DFT results

compound & symmetry & functional & density of states at the Fermi energy [per eV per atom] \\
\hline
TaNb12Rh3 & Pmmm & r2SCAN & 0.86 \\
Sn4AsSeS2 & P2/m & r2SCAN+rVV10 & 0.31 \\
Ti2RhIn & P4/mmm & r2SCAN & 0.93 \\
LaRh2Al5 & Immm & r2SCAN & 0.42 \\
Cu2MgAlTe4 & I-42m & r2SCAN+rVV10 & 0.62 \\
Y3ZnC & Pnma & r2SCAN & 0.75 \\
La2Pd4InAl & P-3m1 & r2SCAN & 0.48 \\
Mg4In4Ga & I4/mmm & r2SCAN & 0.34 \\
ZrNi4Cu & F-43m & r2SCAN & 0.59 \\
Ti5VCo6 & Immm & r2SCAN & 0.50 \\
CoNi2Cu2 & P-3m1 & r2SCAN & 0.75 \\
Ca2In4Bi3 & C2/m & r2SCAN+rVV10 & 0.49 \\